Computed values

| Crystal | Symmetry | Case | Functional | Remark | E_form (E_F at midgap) [eV] |
|---|---|---|---|---|---|
| γ-Ca2SiO4 | Pnma | F on O's site, site 4c at 0.04 0.25 0.7, in the growth that favours it most | r2SCAN with HSE06 band edges | - | 0.27 |
| chalcopyrite BeSnAs2 | - | As vacancy, growth conditions giving the lowest defect formation energy | r2SCAN with HSE06 band edges | - | 1.65 |
| Li5TaO5 | C2/m | interstitial O, in the growth that favours it most | r2SCAN with HSE06 band edges | - | 0.74 |
| aluminum tin oxide Al4SnO7 | Pmn21, #31 | H in an interstitial position, growth conditions giving the lowest defect formation energy | r2SCAN with HSE06 band edges | - | 0.95 |
| schafarzikite-type ZnSb2O4 | - | F incorporated on the O sublattice, Wyckoff site 8h, x = 0.14, y = 0.4, z = 0, growth conditions giving the lowest defect formation energy | r2SCAN with HSE06 band edges | - | -0.16 |
| wolframite-type ScTaO4 | - | O self-interstitial, growth conditions giving the lowest defect formation energy | r2SCAN with HSE06 band edges | - | 2.26 |
| terbium erbium silver selenide TbErAg2Se4 | Cmm2, #35 | Mg incorporated on the Er sublattice, growth conditions giving the lowest defect formation energy | r2SCAN with HSE06 band edges | - | -0.16 |
| Zn2Sn2AsP3 | C2, #5 | O incorporated on the As sublattice, growth conditions giving the lowest defect formation energy | r2SCAN with HSE06 band edges | - | 1.96 |
| wolframite-type GaTaO4 | P2/c, #13 | Si incorporated on the Ga sublattice, growth conditions giving the lowest defect formation energy | r2SCAN with HSE06 band edges | - | -0.10 |
| magnesium zinc oxide Mg3ZnO4 | Cm, #8 | Li incorporated on the Zn sublattice, growth conditions giving the lowest defect formation energy | r2SCAN with HSE06 band edges | further charges may be stable | 0.82 |
| double perovskite Ba2ScTaO6 | - | Sc vacancy, growth conditions giving the lowest defect formation energy | r2SCAN with HSE06 band edges | - | 0.67 |
| AgCu2TaSe4 | P-42m | N on Se's site, in the growth that favours it most | r2SCAN+rVV10 with HSE06 band edges | further charges may be stable | 2.32 |
| Y3Au3Sb4 | I-43d | Au on Y's site, in the growth that favours it most | r2SCAN with HSE06 band edges | further charges may be stable | 1.22 |
| BaZr(BO3)2 | R-3 | F on O's site, in the growth that favours it most | r2SCAN with HSE06 band edges | - | 0.42 |
| potassium beryllium phosphide K4BeP2 | R-3m, #166 | P vacancy, growth conditions giving the lowest defect formation energy | r2SCAN+rVV10 with HSE06 band edges | further charges may be stable | 1.08 |
| calcium magnesium arsenide CaMg2As2 | P-3m1, #164 | H in an interstitial position, growth conditions giving the lowest defect formation energy | r2SCAN with HSE06 band edges | - | 1.98 |